{"formula": "Ag1 Au1 Sn1", "sg": "F-43m, #216", "xc": "AM05", "softest optical mode frequency at q = 0 (negative if unstable) [cm-1]": 118.3}
{"formula": "AgAlSeS", "sg": "Cc", "case": "Ni on Al's site", "xc": "r2SCAN with HSE06 band edges", "remark": "further charges may be stable", "PL band width W(300 K) for electron capture by the 0 state [eV]": 0.27}
{"formula": "As2 Ca2 O1 Sr2", "sg": "I4/mmm, #139", "case": "mobile electrons", "xc": "r2SCAN + SOC", "Seebeck coefficient α for a doping density of 1e+18/cm³ at room temperature [uV/K]": -354, "Seebeck coefficient α for a doping density of 1e+19/cm³ at room temperature [uV/K]": -169, "Seebeck coefficient α for a doping density of 1e+20/cm³ at room temperature [uV/K]": -50}
{"formula": "Ga1 Ni1 Pd6", "sg": "Cmmm, #65", "xc": "DFT (r2SCAN)", "net spin moment [μB/atom]": 0.00}